First-principles data

BSe (boron monoselenide) in R3m, rhombohedral by r2SCAN+D4 -> cell volume V (hexagonal axes) 196.3 Å³, number of formula units Z 6
MgPb in Pmma by EAM (force field) (remark: doubtful: it relaxed to a cell whose proportions differ from the given one's by over 8%) -> unit-cell volume 102.7 Å³, number of atoms in the cell 4